orthorhombic Ba2 Cu1 Ta1 Te5 (space group #63)
functional: r2SCAN meta-GGA
volume of the conventional unit cell (36 atoms): 1340 Å³
volume per atom: 37.21 Å³

monoclinic O6 Tl2 W1 (space group #14)
functional: r2SCAN meta-GGA
volume of the conventional unit cell (36 atoms): 472.0 Å³

hexagonal Ni1 Sb3 Zr5 (space group #193)
functional: r2SCAN meta-GGA
volume of the conventional unit cell (Z = 2): 371.7 Å³

tetragonal Cs4 Cu1 F8 V1 (space group #140)
functional: PBE+U
volume of the conventional unit cell: 1138 Å³
number of formula units Z: 4

cubic Hf1 V1 W2 (space group #216)
functional: rSCAN
volume of the conventional unit cell: 261.3 Å³
number of formula units Z: 4

Sr2Mg4Pt2SnPb (space group Amm2)
functional: PET-MAD-S 1.6 (machine-learned potential)
volume of the conventional unit cell (Z = 2): 499.0 Å³

hexagonal-diamond Ge (space group #194)
functional: rVV10
volume of the conventional unit cell: 99.54 Å³
number of atoms in the cell: 4
volume per atom: 24.89 Å³

tetragonal Al1 Ga1 In2 Sb4 (space group #115)
functional: MACE-MPA-0 (machine-learned potential)
volume of the conventional unit cell: 262.6 Å³
number of formula units Z: 1

TiSSe (space group P63mc)
functional: DFT-LDA
volume of the conventional unit cell: 114.9 Å³
number of atoms in the cell: 6

monoclinic C1 Ge1 Si10 (space group #8)
functional: MACE-MPA-0 (machine-learned potential)
volume of the conventional unit cell (Z = 2): 451.1 Å³

TiNb5Ni6 (space group Immm)
functional: PET-OMat-S (machine-learned potential)
volume of the conventional unit cell (Z = 2): 344.3 Å³

tetragonal La2 Sb4 Zn1 (space group #115)
functional: DFT (PBEsol)
volume of the conventional unit cell (Z = 1): 192.6 Å³

RbMn2TcN4 (space group I-42m)
functional: r²SCAN+rVV10
volume of the conventional unit cell (Z = 2): 222.2 Å³
volume per atom: 13.89 Å³

monoclinic Al1 In1 N6 Sc4 (space group #12)
functional: PET-MAD-S 1.6 (machine-learned potential)
volume of the conventional unit cell (Z = 2): 265.3 Å³

cubic K2 O6 Ru1 Sb1 (space group #195)
functional: r2SCAN meta-GGA
volume of the conventional unit cell (60 atoms): 871.8 Å³
volume per atom: 14.53 Å³

K2H2Se (space group C2/c)
functional: r2SCAN meta-GGA
volume of the conventional unit cell (20 atoms): 456.4 Å³